cubic SrAg4Bi [F-43m, No. 216] / DFT-r2SCAN / elastic stiffness C11 91.4 GPa / elastic stiffness C12 53.9 GPa / elastic stiffness C44 26.0 GPa
WMoSe4 [Cmm2] / r²SCAN+rVV10 (remark: elastically unstable) / elastic stiffness C44 -7.6 GPa / elastic stiffness C55 74.2 GPa / elastic stiffness C66 23.3 GPa